Computed values

1. SnAuSb [P3m1, trigonal]: HSE (remark: doubtful: it includes the strain energy of another functional's geometry) ΔE (vs. P-43m phase) -54.80 meV per atom